We ran r2SCAN+rVV10 with HSE06 band edges on monolayer WSi2N4 on Mo(111) (remark: this method failed a lab check: a barrier's change between two contacts, against spectra) and found that its electron barrier is 0.24 eV and its hole barrier is 2.454 eV. We ran r2SCAN+rVV10 with HSE06 band edges on the ML MoS2/Ti (10-11) interface (remark: the sheet didn't stay whole; this method failed a lab check: a barrier's change between two contacts, against spectra) and found that its electron barrier is 0.991 eV and its hole barrier is 1.087 eV.